DFT results

Task: estimate the r2SCAN result for Nb2Ni2GeSi [Pmc21].
Answer: cell volume 165.2 Å³ and number of formula units Z 2

Task: estimate the MACE-MPA-0 (machine-learned potential) result for rhombohedral CuScO<sub>2</sub>.
Answer: cell volume (hexagonal axes, 12 atoms) 157.4 Å³

Q: What does r2SCAN give for AgCdAlF6 [P-31c]?
A: The cell volume (Z = 2) is 249.1 Å³.

Task: estimate the PBE result for rhombohedral Pb<sub>2</sub>TeS [R-3m, No. 166].
Answer: cell volume (hexagonal axes) 376.7 Å³, number of formula units Z 3 and volume per atom 31.39 Å³

Task: estimate the HSE06 result for tetragonal BeMgSn<sub>2</sub>Sb<sub>4</sub> [I-42m, No. 121].
Answer: cell volume (Z = 2) 496.0 Å³

Task: estimate the PET-MAD-S 1.6+D3(BJ) (machine-learned potential) result for tetragonal LiGaTe<sub>2</sub> [P-4m2, No. 115].
Answer: cell volume (4 atoms) 115.4 Å³

Task: estimate the HSE06 result for tetragonal YTiNb<sub>2</sub>Ge<sub>2</sub> [P4mm, No. 99].
Answer: cell volume (6 atoms) 114.2 Å³

Task: estimate the r2SCAN result for Mg3HgO4 [P-6m2].
Answer: cell volume (8 atoms) 103.7 Å³

Q: What does r2SCAN give for tetragonal NaCa<sub>4</sub>Mg<sub>4</sub>In [P4/m, No. 83]?
A: The cell volume (Z = 1) is 300.3 Å³.

Task: estimate the LDA result for hexagonal CdSiN<sub>2</sub> [P-6m2, No. 187].
Answer: cell volume (4 atoms) 53.96 Å³

Task: estimate the PBE result for rhombohedral MgInAlO<sub>4</sub> [R3m, No. 160].
Answer: cell volume (hexagonal axes) 241.9 Å³ and number of formula units Z 3

Q: What does PBEsol give for orthorhombic ordered YIn<sub>1.5</sub>Al<sub>0.5</sub>N<sub>3</sub> [Amm2, No. 38]?
A: The cell volume (24 atoms) is 303.7 Å³.

Task: estimate the PBEsol result for Al6PSb5 [Pmmm].
Answer: cell volume (Z = 1) 247.5 Å³ and volume per atom 20.63 Å³

Task: estimate the PBEsol result for NbCoP [P-62m].
Answer: cell volume (9 atoms) 112.7 Å³ and volume per atom 12.52 Å³

Task: estimate the r2SCAN result for Y2RuAu [Fm-3m].
Answer: cell volume 339.4 Å³, number of formula units Z 4 and volume per atom 21.21 Å³

Task: estimate the HSE06 result for orthorhombic BaMg<sub>2</sub>S<sub>3</sub> [Immm, No. 71].
Answer: cell volume 276.4 Å³ and number of atoms in the cell 12

Task: estimate the r2SCAN result for tetragonal HfCu<sub>2</sub> [I4/mmm, No. 139].
Answer: cell volume 89.04 Å³, number of atoms in the cell 6 and volume per atom 14.84 Å³

Q: What does PET-MAD-S 1.6 (machine-learned potential) give for hexagonal ZrPo [P6<sub>3</sub>/mmc, No. 194]?
A: The cell volume (Z = 2) is 106.6 Å³.

Q: What does r2SCAN give for monoclinic AgCuTiSe<sub>3</sub> [P2<sub>1</sub>/m, No. 11]?
A: The cell volume is 253.3 Å³ and the number of atoms in the cell is 12.

Q: What does r2SCAN give for monoclinic Sr<sub>2</sub>TaN<sub>3</sub> [C2/c, No. 15]?
A: The cell volume (48 atoms) is 853.9 Å³.

Q: What does BEEF-vdW give for tetragonal RhCoAl<sub>2</sub> [P4/mmm, No. 123]?
A: The cell volume is 203.5 Å³, the number of formula units Z is 4 and the volume per atom is 12.72 Å³.

Task: estimate the HSE06 result for cubic Mn<sub>3</sub>CdN [Pm-3m, No. 221] (remark: not the ground state).
Answer: cell volume (Z = 1) 73.59 Å³

Q: What does PET-OMat-S (machine-learned potential) give for Ni3P2Cl2 [C2/m]?
A: The cell volume (Z = 2) is 212.0 Å³.

Task: estimate the r2SCAN result for monoclinic ErPN<sub>2</sub> [P2<sub>1</sub>/m, No. 11].
Answer: cell volume (8 atoms) 113.1 Å³ and volume per atom 14.14 Å³

Task: estimate the r2SCAN result for rocksalt InN [Fm-3m, No. 225].
Answer: cell volume (Z = 4) 100.9 Å³

Q: What does PBE0 give for tetragonal CsErO<sub>2</sub> [I-42d, No. 122]?
A: The cell volume (16 atoms) is 372.5 Å³.

Task: estimate the r2SCAN+D3(BJ) result for Ti2HfSnS8 [P-1].
Answer: cell volume (Z = 1) 251.9 Å³ and volume per atom 20.99 Å³

Q: What does PET-OMat-S (machine-learned potential) give for hexagonal KSrSb [P6<sub>3</sub>/mmc, No. 194]?
A: The cell volume is 216.4 Å³ and the number of atoms in the cell is 6.

Task: estimate the HSE06 result for InAl3P4 [P3m1].
Answer: cell volume (8 atoms) 173.9 Å³

Q: What does PBEsol give for tetragonal Ir<sub>4</sub>BeB<sub>2</sub>P [I4/mcm, No. 140]?
A: The cell volume (32 atoms) is 358.7 Å³.

Task: estimate the r2SCAN+D3(BJ) result for orthorhombic InTe<sub>2</sub> [Cmcm, No. 63] (remark: doubtful: it relaxed to a cell whose proportions differ from the given one's by over 8%).
Answer: cell volume 368.6 Å³, number of formula units Z 4 and volume per atom 30.72 Å³

Q: What does r2SCAN give for orthorhombic ThTa<sub>2</sub>N<sub>4</sub> [Pmm2, No. 25]?
A: The cell volume is 191.1 Å³ and the number of formula units Z is 2.